Computed values

Mg2ZnIn3 (Cm) | DFT (r2SCAN) | states at the Fermi level 0.34 per eV per atom
AlCoPt2 (I4/mmm) | DFT (r2SCAN) | states at the Fermi level 0.25 per eV per atom
ordered Hf0.5Ti1.5CSb (P3m1) | DFT (r2SCAN) | states at the Fermi level 0.62 per eV per atom
PdSr (Pnma) | DFT (r2SCAN) | states at the Fermi level 0.17 per eV per atom
MnMo8 (I4/mmm) | DFT (r2SCAN) | states at the Fermi level 0.65 per eV per atom
TaNbS (P4/nmm) | DFT (r2SCAN) | states at the Fermi level 0.64 per eV per atom
PuCa2SrTe4 (P2/m) | r²SCAN+rVV10 | states at the Fermi level 0.26 per eV per atom
Pd2RuCoLa8 (P2/m) | DFT (r2SCAN) | states at the Fermi level 1.05 per eV per atom